Computed values

According to DFT (r2SCAN), Ni2 Sr3 (space group No. 65) has a λ at the reflectance dip of 670 nm and a dip reflectance of 47 %.